Task: estimate the r²SCAN result for half-Heusler GeIrTa.
Answer: density 13.82 g/cm³ and cohesive energy 7.02 eV/atom

Q: What does PET-MAD corrected by r2SCAN, by classical dynamics give for Cd$_2$F$_6$KNa (space group Pmc2$_1$) (element: F, temperature: 800, vacancies: 0) (remark: an upper limit)?
A: The log10 of F's tracer diffusion coefficient (or its upper limit) at 800 K in the perfect crystal, in dynamics under a potential corrected by DFT is -7.81 cm²/s and the log ionic conductivity of F (or its upper limit) at 800 K in the perfect crystal is -2.71 log₁₀ of S/cm.

Task: estimate the r²SCAN result for BeGePa (space group P4/nmm) (remark: the magnetic order is undecided).
Answer: largest atomic moment 0.46 μB, magnetisation 0.00 T, size of the spin polarisation at Fermi level 0.0 % and lead of parallel spins over the best other order -3 meV per magnetic atom

Task: estimate the r2SCAN+U result for orthorhombic yttrium manganite.
Answer: calculated least direct gap 0.54 eV
In the lab, YMnO3 (hexagonal, P63cm) shows an optical gap of 1.28 eV (single crystal, 298 K, absorption edge).

Q: What does GGA-PBEsol give for GaPt$_2$Sc (space group Fm$\bar{3}$m)?
A: The lowest optical phonon at the zone centre (negative if imaginary) is 61.78 cm⁻¹.

Q: What does r²SCAN give for GdIrPt (space group Imma)?
A: The calculated band gap is 0.00 eV.

Task: estimate the r²SCAN result for CsNaO (space group P21/c).
Answer: magnetic moment 0.00 μB per atom

Task: estimate the SevenNet-0 (machine-learned potential) result for MgZnO2 (space group P4/mmm).
Answer: formation energy -2.04 eV per atom

Task: estimate the r2SCAN+U result for CsMnO$_4$Rb$_2$ (space group I$\bar{4}$2m).
Answer: magnetic moment 0.00 μB per atom

Q: What does r2SCAN+rVV10 give for BrCa$_2$H$_2$ (space group P$\bar{3}$m1)?
A: The volume is 18.2 Å³ per atom.

Task: estimate the PBE+D3(BJ) result for BiInMnTe$_4$ (space group R3m).
Answer: calculated band gap 0.00 eV

Q: What does r²SCAN give for Ba$_3$NiSb$_6$ (space group C2/m)?
A: The density is 5.85 g/cm³, the energy above competing phases is 134 meV/atom, the cohesive energy is 3.32 eV/atom and the states at Fermi level is 0.35 per eV per atom.